compound; symmetry; method; result
Ba6IrO2; C2/c; r2SCAN+rVV10; "d ln μ/d ln V of the magnetic moment μ -1.04; bulk modulus 9.5 GPa"
SrLaVO4; Cmmm; r²SCAN; mean atomic volume 13.5 Å³ per atom